Simulation summary

We ran DFT-PBEsol on Al$_{3}$P$_{2}$Sb (Imm2) and found that its lowest zone-centre optic mode frequency (negative when imaginary) is 81.75 cm-1, its orientation-averaged linear thermal expansion coefficient α$_{L}$(300 K) is 3.196 ppm/°C, its Grüneisen γ(300 K) is 0.455, its C$_{p}$ at 300 K is 128.94 J/(mol K) and its S_298.15 is 152.46 J/(mol K).
We ran DFT-PBEsol on Ti$_{2}$HfCN$_{2}$ (I4/mmm) and found that its lowest zone-centre optic mode frequency (negative when imaginary) is 188.4 cm-1, its orientation-averaged linear thermal expansion coefficient α$_{L}$(300 K) is 7.474 ppm/°C, its Grüneisen γ(300 K) is 2.022, its C$_{p}$ at 300 K is 115.92 J/(mol K) and its S_298.15 is 107.70 J/(mol K).
When Sc$_{3}$S (Cmcm) is calculated with DFT-PBEsol, the lowest zone-centre optic mode frequency (negative when imaginary) is 132.5 cm-1, the orientation-averaged linear thermal expansion coefficient α$_{L}$(300 K) is 11.78 ppm/°C, the Grüneisen γ(300 K) is 1.327, the C$_{p}$ at 300 K is 96.00 J/(mol K) and the S_298.15 is 115.16 J/(mol K).
When TiNb$_{2}$Mo (Fm$\bar{3}$m) is calculated with DFT-PBEsol, the lowest zone-centre optic mode frequency (negative when imaginary) is 166.7 cm-1, the orientation-averaged linear thermal expansion coefficient α$_{L}$(300 K) is 7.272 ppm/°C, the Grüneisen γ(300 K) is 1.638, the C$_{p}$ at 300 K is 99.28 J/(mol K) and the S_298.15 is 133.92 J/(mol K).
When Y$_{3}$ZrO (Pm$\bar{3}$m) is calculated with PET-OMAD-S (machine-learned potential), the lowest zone-centre optic mode frequency (negative when imaginary) is 140.9 cm-1, the orientation-averaged linear thermal expansion coefficient α$_{L}$(300 K) is 11.19 ppm/°C, the Grüneisen γ(300 K) is 1.437, the C$_{p}$ at 300 K is 118.40 J/(mol K) and the S_298.15 is 170.15 J/(mol K).
We ran PET-OMAD-S (machine-learned potential) on TiTaNb$_{2}$ (F$\bar{4}$3m) and found that its lowest zone-centre optic mode frequency (negative when imaginary) is 102.0 cm-1, its orientation-averaged linear thermal expansion coefficient α$_{L}$(300 K) is 8.700 ppm/°C, its Grüneisen γ(300 K) is 1.594, its C$_{p}$ at 300 K is 97.28 J/(mol K) and its S_298.15 is 154.84 J/(mol K).
We ran DFT-PBEsol on RuSbAs (P2$_{1}$/c) and found that its lowest zone-centre optic mode frequency (negative when imaginary) is 68.93 cm-1, its orientation-averaged linear thermal expansion coefficient α$_{L}$(300 K) is 7.224 ppm/°C, its Grüneisen γ(300 K) is 1.357, its C$_{p}$ at 300 K is 72.75 J/(mol K) and its S_298.15 is 103.41 J/(mol K).
When HfRu2Ge (Fm-3m) is calculated with PET-OMAD-S (machine-learned potential), the lowest zone-centre optic mode frequency (negative when imaginary) is 177.0 cm-1, the orientation-averaged linear thermal expansion coefficient α$_{L}$(300 K) is 7.055 ppm/°C, the Grüneisen γ(300 K) is 1.793, the C$_{p}$ at 300 K is 94.72 J/(mol K) and the S_298.15 is 122.76 J/(mol K).
We ran DFT-r2SCAN on MgAgIn (F-43m) and found that its lowest zone-centre optic mode frequency (negative when imaginary) is 132.4 cm-1, its orientation-averaged linear thermal expansion coefficient α$_{L}$(300 K) is 17.16 ppm/°C, its Grüneisen γ(300 K) is 1.703, its C$_{p}$ at 300 K is 74.91 J/(mol K) and its S_298.15 is 121.71 J/(mol K).
When RuB (P6$_{3}$/mmc) is calculated with DFT-PBEsol, the lowest zone-centre optic mode frequency (negative when imaginary) is 151.0 cm-1, the orientation-averaged linear thermal expansion coefficient α$_{L}$(300 K) is 5.506 ppm/°C, the basal-plane linear expansion coefficient α$_{⊥}$ at 300 K is 5.661 ppm/°C, the linear expansion coefficient α$_{∥c}$ at 300 K is 5.197 ppm/°C, the Grüneisen γ(300 K) is 1.715 and the C$_{p}$ at 300 K is 38.38 J/(mol K).
When ScAgTe$_{2}$ (P$\bar{3}$m1) is calculated with DFT-PBEsol, the lowest zone-centre optic mode frequency (negative when imaginary) is 68.48 cm-1, the orientation-averaged linear thermal expansion coefficient α$_{L}$(300 K) is 17.82 ppm/°C, the basal-plane linear expansion coefficient α$_{⊥}$ at 300 K is 16.52 ppm/°C, the linear expansion coefficient α$_{∥c}$ at 300 K is 20.43 ppm/°C, the Grüneisen γ(300 K) is 2.097 and the C$_{p}$ at 300 K is 100.24 J/(mol K).
When TaSiBi (P4/nmm) is calculated with PET-OMAD-S (machine-learned potential), the lowest zone-centre optic mode frequency (negative when imaginary) is 80.31 cm-1, the orientation-averaged linear thermal expansion coefficient α$_{L}$(300 K) is 8.986 ppm/°C, the Grüneisen γ(300 K) is 1.615, the C$_{p}$ at 300 K is 70.20 J/(mol K) and the S_298.15 is 99.33 J/(mol K).
We ran PET-OMAD-S (machine-learned potential) on Mg$_{2}$Y (I4/mmm) (remark: doubtful: it relaxed to a cell whose proportions differ from the given one's by over 8%) and found that its lowest zone-centre optic mode frequency (negative when imaginary) is 151.6 cm-1, its orientation-averaged linear thermal expansion coefficient α$_{L}$(300 K) is 21.07 ppm/°C, its Grüneisen γ(300 K) is 1.500, its C$_{p}$ at 300 K is 73.38 J/(mol K) and its S_298.15 is 107.52 J/(mol K).
When NbW$_{3}$ (Fm$\bar{3}$m) is calculated with DFT-r2SCAN, the lowest zone-centre optic mode frequency (negative when imaginary) is 172.1 cm-1, the orientation-averaged linear thermal expansion coefficient α$_{L}$(300 K) is 4.482 ppm/°C, the Grüneisen γ(300 K) is 1.584, the C$_{p}$ at 300 K is 95.40 J/(mol K) and the S_298.15 is 125.00 J/(mol K).
We ran DFT-PBEsol on NbNiCuAl (F-43m) and found that its lowest zone-centre optic mode frequency (negative when imaginary) is 141.2 cm-1, its orientation-averaged linear thermal expansion coefficient α$_{L}$(300 K) is 10.41 ppm/°C, its Grüneisen γ(300 K) is 1.956, its C$_{p}$ at 300 K is 96.00 J/(mol K) and its S_298.15 is 132.48 J/(mol K).
When TiPtSi (Pnma) is calculated with DFT-PBEsol, the lowest zone-centre optic mode frequency (negative when imaginary) is 78.58 cm-1, the orientation-averaged linear thermal expansion coefficient α$_{L}$(300 K) is 7.562 ppm/°C, the Grüneisen γ(300 K) is 1.850, the C$_{p}$ at 300 K is 67.02 J/(mol K) and the S_298.15 is 80.07 J/(mol K).
We ran DFT-PBEsol on Cu$_{2}$HfAs$_{2}$ (P$\bar{3}$m1) and found that its lowest zone-centre optic mode frequency (negative when imaginary) is 88.28 cm-1, its orientation-averaged linear thermal expansion coefficient α$_{L}$(300 K) is 12.34 ppm/°C, its Grüneisen γ(300 K) is 1.970, its C$_{p}$ at 300 K is 121.70 J/(mol K) and its S_298.15 is 188.75 J/(mol K).
When BaO (P6$_{3}$/mmc) is calculated with PET-OMAD-S (machine-learned potential), the lowest zone-centre optic mode frequency (negative when imaginary) is 73.03 cm-1, the orientation-averaged linear thermal expansion coefficient α$_{L}$(300 K) is 10.27 ppm/°C, the basal-plane linear expansion coefficient α$_{⊥}$ at 300 K is 6.610 ppm/°C, the linear expansion coefficient α$_{∥c}$ at 300 K is 17.59 ppm/°C, the Grüneisen γ(300 K) is 1.158 and the C$_{p}$ at 300 K is 46.82 J/(mol K). Experiment gives BaO (B1, Fm-3m) a linear thermal expansion coefficient of 17.8 10⁻⁶/K (293 to 1148 K). Experiment gives BaO (Fm-3m) a linear thermal expansion coefficient of 12.8 10⁻⁶/K, a Grüneisen parameter of 1.56 and a heat capacity of 47.78 J/(mol K). Experiment gives BaO (cubic, Fm-3m) a linear thermal expansion coefficient of 17.8 10⁻⁶/K.
When Ti3NbN4 (Pm-3m) is calculated with DFT-PBEsol, the lowest zone-centre optic mode frequency (negative when imaginary) is 197.7 cm-1, the orientation-averaged linear thermal expansion coefficient α$_{L}$(300 K) is 6.936 ppm/°C, the Grüneisen γ(300 K) is 1.964, the C$_{p}$ at 300 K is 154.00 J/(mol K) and the S_298.15 is 139.60 J/(mol K).
We ran DFT-PBEsol on Pd$_{5}$Al$_{3}$ (Cmmm) and found that its lowest zone-centre optic mode frequency (negative when imaginary) is 54.83 cm-1, its orientation-averaged linear thermal expansion coefficient α$_{L}$(300 K) is 11.39 ppm/°C, its Grüneisen γ(300 K) is 2.247, its C$_{p}$ at 300 K is 191.28 J/(mol K) and its S_298.15 is 253.04 J/(mol K).
When TiNiSi$_{2}$ (P4/nmm) is calculated with PET-OMAD-S (machine-learned potential), the lowest zone-centre optic mode frequency (negative when imaginary) is 150.1 cm-1, the orientation-averaged linear thermal expansion coefficient α$_{L}$(300 K) is 9.304 ppm/°C, the Grüneisen γ(300 K) is 1.386, the C$_{p}$ at 300 K is 88.08 J/(mol K) and the S_298.15 is 90.64 J/(mol K).
We ran PET-OMAD-S (machine-learned potential) on B20 FeSi and found that its lowest zone-centre optic mode frequency (negative when imaginary) is 199.7 cm-1, its orientation-averaged linear thermal expansion coefficient α$_{L}$(300 K) is 7.895 ppm/°C, its Grüneisen γ(300 K) is 1.558, its C$_{p}$ at 300 K is 42.40 J/(mol K) and its S_298.15 is 39.68 J/(mol K). In experiments on it, the linear thermal expansion coefficient is 12.7 10⁻⁶/K (293 to 1343 K), the heat capacity is 11.6 cal/(mol K) (293 K) and the standard entropy is 11 cal/(mol K) (298 K).
When Ga$_{4}$PAs$_{2}$Sb (I$\bar{4}$) is calculated with DFT-PBEsol, the lowest zone-centre optic mode frequency (negative when imaginary) is 70.10 cm-1, the orientation-averaged linear thermal expansion coefficient α$_{L}$(300 K) is 5.691 ppm/°C, the Grüneisen γ(300 K) is 0.699, the C$_{p}$ at 300 K is 185.44 J/(mol K) and the S_298.15 is 262.48 J/(mol K).
When VGe$_{2}$ (I4/mmm) is calculated with PET-OMAD-S (machine-learned potential), the lowest zone-centre optic mode frequency (negative when imaginary) is 170.2 cm-1, the orientation-averaged linear thermal expansion coefficient α$_{L}$(300 K) is 12.11 ppm/°C, the basal-plane linear expansion coefficient α$_{⊥}$ at 300 K is 11.00 ppm/°C, the linear expansion coefficient α$_{∥c}$ at 300 K is 14.32 ppm/°C, the Grüneisen γ(300 K) is 1.874 and the C$_{p}$ at 300 K is 70.92 J/(mol K).
We ran PET-OMAD-S (machine-learned potential) on alpha-ZrSi and found that its lowest zone-centre optic mode frequency (negative when imaginary) is 145.7 cm-1, its orientation-averaged linear thermal expansion coefficient α$_{L}$(300 K) is 8.939 ppm/°C, its Grüneisen γ(300 K) is 1.689, its C$_{p}$ at 300 K is 44.58 J/(mol K) and its S_298.15 is 48.72 J/(mol K). Experimentally, ZrSi (phase not stated) has a linear thermal expansion coefficient of 8.3 10⁻⁶/K.
We ran DFT-PBEsol on frohbergite (FeTe$_{2}$) and found that its lowest zone-centre optic mode frequency (negative when imaginary) is 114.3 cm-1, its orientation-averaged linear thermal expansion coefficient α$_{L}$(300 K) is 9.124 ppm/°C, its Grüneisen γ(300 K) is 1.591, its C$_{p}$ at 300 K is 71.16 J/(mol K) and its S_298.15 is 93.75 J/(mol K). Experimentally, FeTe2 (Pnnm) has a heat capacity of 73.89 J/(mol K) (302.2 K) and a standard entropy of 23.95 cal/(mol K) (298 K).
When Ba$_{2}$GaTaO$_{6}$ (P4/mmm) is calculated with PET-OMAD-S (machine-learned potential), the lowest zone-centre optic mode frequency (negative when imaginary) is 89.85 cm-1, the orientation-averaged linear thermal expansion coefficient α$_{L}$(300 K) is 10.35 ppm/°C, the Grüneisen γ(300 K) is 1.775, the C$_{p}$ at 300 K is 211.1 J/(mol K) and the S_298.15 is 240.5 J/(mol K).
We ran DFT-PBEsol on Y6Al2C (Fm-3m) and found that its lowest zone-centre optic mode frequency (negative when imaginary) is 46.02 cm-1, its orientation-averaged linear thermal expansion coefficient α$_{L}$(300 K) is 9.290 ppm/°C, its Grüneisen γ(300 K) is 1.094, its C$_{p}$ at 300 K is 214.20 J/(mol K) and its S_298.15 is 309.42 J/(mol K).
When half-Heusler TiNiGe (F-43m) is calculated with PET-OMAD-S (machine-learned potential), the lowest zone-centre optic mode frequency (negative when imaginary) is 241.3 cm-1, the orientation-averaged linear thermal expansion coefficient α$_{L}$(300 K) is 8.681 ppm/°C, the Grüneisen γ(300 K) is 1.492, the C$_{p}$ at 300 K is 68.67 J/(mol K) and the S_298.15 is 78.54 J/(mol K).
We ran DFT-r2SCAN on Ca3Se2Te (P-3m1) and found that its lowest zone-centre optic mode frequency (negative when imaginary) is 82.60 cm-1, its orientation-averaged linear thermal expansion coefficient α$_{L}$(300 K) is 14.51 ppm/°C, its basal-plane linear expansion coefficient α$_{⊥}$ at 300 K is 14.76 ppm/°C, its linear expansion coefficient α$_{∥c}$ at 300 K is 14.02 ppm/°C, its Grüneisen γ(300 K) is 1.470 and its C$_{p}$ at 300 K is 146.22 J/(mol K).
We ran DFT-r2SCAN on AgCd$_{2}$GaSe$_{4}$ (I$\bar{4}$2m) and found that its lowest zone-centre optic mode frequency (negative when imaginary) is 33.01 cm-1, its orientation-averaged linear thermal expansion coefficient α$_{L}$(300 K) is 4.941 ppm/°C, its Grüneisen γ(300 K) is 0.546, its C$_{p}$ at 300 K is 192.00 J/(mol K) and its S_298.15 is 337.44 J/(mol K).
We ran DFT-r2SCAN on SrInCuS$_{3}$ (Cmcm) and found that its lowest zone-centre optic mode frequency (negative when imaginary) is 41.12 cm-1, its orientation-averaged linear thermal expansion coefficient α$_{L}$(300 K) is 18.63 ppm/°C, its Grüneisen γ(300 K) is 1.768, its C$_{p}$ at 300 K is 145.20 J/(mol K) and its S_298.15 is 217.98 J/(mol K).